{"compound": "W3Ti", "space_group": "R-3m, rhombohedral", "method": "DFT-r2SCAN", "unit-cell volume (hexagonal axes, Z = 6) [Å³]": 381.4}
{"compound": "LaBaTe4", "space_group": "Pmma, orthorhombic", "method": "DFT-r2SCAN", "unit-cell volume (Z = 2) [Å³]": 416.0}
{"compound": "MoSTe", "space_group": "R3m, rhombohedral", "method": "r2SCAN+D3(BJ)", "unit-cell volume (hexagonal axes, 9 atoms) [Å³]": 191.2}
{"compound": "Ca2Cu", "space_group": "Pnma", "method": "DFT-r2SCAN", "unit-cell volume (Z = 4) [Å³]": 347.0}
{"compound": "lithium niobate-type FeTiO3", "method": "MACE-MPA-0 (machine-learned potential)", "unit-cell volume (hexagonal axes, 30 atoms) [Å³]": 331.0, "volume per atom [Å³]": 11.03}
{"compound": "Sn3Bi2P6", "space_group": "R3m, rhombohedral", "method": "DFT-HSE06", "unit-cell volume (hexagonal axes, Z = 3) [Å³]": 738.9}
{"compound": "AlFeMnO4", "space_group": "Imma, orthorhombic", "method": "r2SCAN+U", "unit-cell volume [Å³]": 288.4, "number of atoms in the cell": 28, "volume per atom [Å³]": 10.30}
{"compound": "beta-ZrPt", "method": "DFT-PBE", "unit-cell volume [Å³]": 37.65, "number of atoms in the cell": 2, "volume per atom [Å³]": 18.82}